Calculated properties

compound; space group; case; functional; remark; result
Cs2Na2IrO4 (cesium sodium iridium oxide); C2/m, No. 12; -; DFT-r2SCAN; -; "modulus of the Ir atomic spin moment with SO coupling 1.13 μB; modulus of the O atomic spin moment with SO coupling 0.26 μB"
Al3 O7 P1; P31m, No. 157; -; DFT-r2SCAN; -; bulk elastic modulus 155 GPa
intermetallic Sc2Mg3Ru; P4/mmm, No. 123; -; DFT-r2SCAN; -; "⟨V_Bader⟩(Sc) 13.0 Å^3; ⟨V_Bader⟩(Mg) 23.4 Å^3; ⟨V_Bader⟩(Ru) 29.7 Å^3"
intermetallic SrAuAl; P4/nmm, No. 129; -; DFT-r2SCAN; -; average volume per atom 24.7 Å³ per atom
Pb5S2Br6; C2/m; -; r2SCAN+rVV10; -; "energy above the hull (EAH) 14 meV/atom; E_coh 3.28 eV/atom; theoretical density 6.50 g/cc; E_form (SOC) -0.830 eV/atom"
Co2Ni2Pt3; C2/m; -; DFT-r2SCAN; -; "cobalt electric field gradient (V_zz) -1.68 ×10²¹ V/m²; magnitude of e²qQ/h at the Co site 17.1 MHz; highest NQR transition frequency for Co 3.47 MHz; nickel electric field gradient (V_zz) 1.12 ×10²¹ V/m²; η_Q(Ni) 0.53"
Zn2InGaO5 (zinc indium gallium oxide); P63/mmc, No. 194; at a temperature of 300 K; DFT-r2SCAN; -; "cubic force at classical thermal amplitudes (% of harmonic) 17; percent 4-phonon contribution to τ⁻¹ of heat-carrying phonons 7; tunnelling contribution as a percentage of thermal conductivity 1"
Ba2AlTiTe5 (barium aluminum titanium telluride); Cmc21, No. 36; -; r2SCAN+rVV10; -; ΔE_f -1.32 eV/atom
CsLaSn2O6 (cesium lanthanum tin oxide); P4/mmm, No. 123; uniaxially strained by -1% along [001]; PBE0@PBE; -; theoretical E_gap 3.42 eV
Bi7Ta3O18 (bismuth tantalum oxide); C2/m, No. 12; O vacancy (VO), Wyckoff 8j, x = 0.19, y = 0.2, z = 0.92; r2SCAN with HSE06 band edges; "further charges may be stable; The perfect crystal gains by a distortion that a defect or a carrier set off in another calculation, so it is probably unstable at 0 K, and these numbers are for the undistorted form"; "(+2/0) level relative to the valence band maximum 2.54 eV; (+2/0) level's depth below the conduction band minimum 1.00 eV"
AgSn2Br5 (silver tin bromide); C2/c, No. 15; -; DFT-PBEsol; -; average volume per atom 27.7 Å³ per atom
LaNiCu2; R-3m; -; SevenNet-0 (machine-learned potential); -; lowest ω_opt(Γ) (< 0 if imaginary) 79.53 cm-1
hexagonal zinc sulphide; -; Na interstitial (Na_{i}); a hydrogen-like model (on r2SCAN's band mass); a hydrogen-like estimate; "depth of the donor charge transition level from the CBM 0.04 eV; energy separation between the deepest defect level and the nearest band edge 0.04 eV"
Ce2WN4; I4/mmm; -; DFT-r2SCAN; -; "occupation n_5d per Ce atom 1.4; normalized first moment of the occupied Ce 5d projected density of states about E_F -3.63 eV; occupation n_4f per Ce atom 1.1; normalized first moment of the occupied Ce 4f projected density of states about E_F -0.83 eV; occupation n_5d per W atom 3.4; normalized first moment of the occupied W 5d projected density of states about E_F -4.94 eV"
intermetallic Mg2PtSn2; C2/m, No. 12; -; DFT-r2SCAN; -; elastic modulus c46 -2.1 GPa
barium pentatitanate (BaTi5O11); P21/c, No. 14; N dopant on an O site (NO), 4e (0.48, 0.24, 0.24); r2SCAN with HSE06 band edges; further charges may be stable; "zero-phonon energy for electron capture at a centre of charge 0 2.35 eV; relaxation energy E_rel (electron capture, initial charge 0) 1.20 eV; avg. phonon energy (e⁻ capture at q = 0) 62 meV; HR factor S, lower limit (e⁻ capture, charge state 0) 19.3; classical barrier for nonradiative electron capture in the 0 charge state 0.28 eV; PL peak position for radiative electron capture by the 0 charge state 1.15 eV"
Rb2AgCrS4 (rubidium silver chromium sulfide); Fddd, No. 70; -; r2SCAN+rVV10 shifted to the HSE06 gap; -; "theoretical E_onset − E_g 0.11 eV; α_direct at λ = 589 nm 4.0 per μm; maximum theoretical PV efficiency for a 0.5-micrometer-thick absorber (direct absorption only) 29.0 %"
Cu3AuF8; P-1; -; r2SCAN+U; -; ΔE_f -1.61 eV/atom
SrIn2F6 (strontium indium fluoride); C2/c, No. 15; -; r2SCAN shifted to the HSE06 gap; -; "zero-frequency electronic refractive index 1.56; optical dielectric constant 2.42; 589 nm refractive index 1.59; long-wavelength birefringence 0.109; double refraction for 589 nm light 0.140; constringence 22"
C32H30Ag2N4O8; P-1, No. 2; -; r2SCAN+rVV10; -; "silver electric field gradient (V_zz) -22.1 ×10²¹ V/m²; η_Q(Ag) 0.45"
As2 Ba1 P1; C2/m, No. 12; -; r2SCAN+rVV10; -; "theoretical density 5.01 g/cc; E_hull (compound itself excluded from the hull) 23 meV/atom; E_coh 3.76 eV/atom; total density of states (TDOS) at E_F 0.03 per eV per atom"
Sr2RhIrO6; C2/m; (310) surface, ending in Sr over O; DFT-r2SCAN; -; "sphere-integrated magnetic moment of the topmost iridium atoms 0.54 μB; sphere-integrated magnetic moment of the topmost rhodium atoms 0.42 μB"
As2 Ba1 O1 Ti2(100) surface; P4/mmm, No. 123; a half-occupied layer of TiAs2 termination above BaTiO; DFT-r2SCAN; -; sphere-integrated magnetic moment of the topmost titanium atoms 0.21 μB
O7 Sb2 Zn2; C2/c, No. 15; -; DFT-PBEsol; -; "hole effective mass m_h* harmonically averaged over directions 3.067 mₑ; G_VRH 22.02 GPa; aggregate Young's modulus Y (VRH) 58.79 GPa; ν_H 0.335; longitudinal acoustic velocity (polycrystalline average) 4.155 km s⁻¹"
FePd4Cu5; P4/mmm; -; DFT-r2SCAN; -; "perceptual lightness L* 83; redness (a*) -2; CIELAB b* 2; metric chroma C*_ab 3"
yttrium oxyiodide (YOI); P4/nmm, No. 129; -; r2SCAN+rVV10; -; "nearest-neighbour bond length d(Y–O) 2.24 Å; nearest-neighbour bond length d(Y–I) 3.36 Å"
Nb3S5 (niobium sulfide); P1, No. 1; -; r2SCAN + spin-orbit coupling; The undoped crystal's own electrons and holes change the coefficient by 10 μV/K or more up to 10²⁰ per cm³ at 300 K, up to 10²⁰ at 600 K and up to 10²⁰ at 900 K, and the second set's often at heavier doping and lower temperature too. Those values hang on the overlap, and on giving electrons and holes the same relaxation time. r2SCAN can close a real gap. HSE06 gives these bands no gap; "number density of carriers of each sign without doping at 300 K 8.1e+19 cm⁻³; number density of carriers of each sign without doping at 600 K 1.8e+20 cm⁻³; number density of carriers of each sign without doping at 900 K 3.1e+20 cm⁻³"
BeZnSn2As4 (beryllium zinc tin arsenide); I-4, No. 82; -; DFT-r2SCAN; -; "vibrational Helmholtz free energy at 50 K 36 meV/atom; vibrational Helmholtz free energy at 100 K 32 meV/atom; vibrational Helmholtz free energy at 200 K 13 meV/atom; vibrational Helmholtz free energy at 298 K -15 meV/atom; vibrational Helmholtz free energy at 600 K -145 meV/atom; vibrational Helmholtz free energy at 1000 K -376 meV/atom"
Cl4 H2 Mn1; C2/m, No. 12; -; r2SCAN+U+rVV10; -; "magnitude of e²qQ/h at the H site 0.125 MHz; highest NQR transition frequency for H 0.095 MHz"
bismuth tellurochloride (BiTeCl); P63mc, No. 186; at a temperature of 300 K; r2SCAN+rVV10; -; "cubic force at classical thermal amplitudes (% of harmonic) 19; percent 4-phonon contribution to τ⁻¹ of heat-carrying phonons 13; tunnelling contribution as a percentage of thermal conductivity 2"
intermetallic Ba2AgAu6; P31m, No. 157; -; DFT-r2SCAN; -; "theoretical density 11.56 g/cc; E_hull (compound itself excluded from the hull) 41 meV/atom; E_coh 3.59 eV/atom; total density of states (TDOS) at E_F 0.28 per eV per atom"
intermetallic La6RuZn5; Immm, No. 71; -; DFT-r2SCAN; -; "⟨V_Bader⟩(La) 24.6 Å^3; ⟨V_Bader⟩(Ru) 29.6 Å^3; ⟨V_Bader⟩(Zn) 26.2 Å^3"